When (As4S6)(AsCl3)(SCl4) (space group P1, triclinic) is calculated with r2SCAN+D4, the net magnetic moment is 0.00 μB/formula unit.
When RbCd(CO3)F (space group P-6m2, hexagonal) is calculated with r2SCAN, the net magnetic moment is 0.00 μB/formula unit.
We ran r2SCAN on Yb7Pb3H2 (space group I4/mmm) and found that its net magnetic moment is 0.33 μB/formula unit.
We ran r2SCAN+rVV10 on Fr4SeCl2 (space group Cmmm, orthorhombic) and found that its net magnetic moment is 0.00 μB/formula unit.
We ran BEEF-vdW on MnFe5PtNi (space group Amm2, orthorhombic) (remark: another spin order may be lower) and found that its net magnetic moment is 18.09 μB/formula unit.
When Ag5SbS4 (space group Cc) is calculated with r2SCAN+rVV10, the net magnetic moment is 0.00 μB/formula unit.
We ran HSEsol on MgSi2B12 (space group Pbam, orthorhombic) and found that its net magnetic moment is 0.00 μB/formula unit.
We ran r2SCAN+rVV10 on Cu2HfRuS5 (space group P21/c) and found that its net magnetic moment is 0.00 μB/formula unit.
When ZnCr2Se4 (space group Fd-3m, cubic) is calculated with r2SCAN+D4, the net magnetic moment is 6.00 μB/formula unit.
When Tb2Pt9Ge3 (space group C2/c, monoclinic) is calculated with r2SCAN (remark: 4f moments left out), the net magnetic moment is 0.00 μB/formula unit.
When Th3P4-type Pa3As4 is calculated with PBE, the net magnetic moment is 0.00 μB/formula unit.
We ran r2SCAN on IrIn3 (space group Pnma) and found that its net magnetic moment is 0.00 μB/formula unit.
We ran r2SCANh on Sr2FeInO5 (space group Ima2, orthorhombic) and found that its net magnetic moment is 0.00 μB/formula unit.
When Al2SnO4 (space group R3, rhombohedral) is calculated with HSE06, the net magnetic moment is 0.00 μB/formula unit.
We ran r2SCAN on Ta5Ge3 (space group I4/mcm, tetragonal) and found that its net magnetic moment is 0.00 μB/formula unit.
When In2IrO6 (space group Pnnm, orthorhombic) is calculated with r2SCAN, the net magnetic moment is 0.00 μB/formula unit.